PBEsol with the coupling to phonons gives RhThGe₃ [No. 107] an electronic specific heat coefficient γ of 4.90 mJ/(mol K²).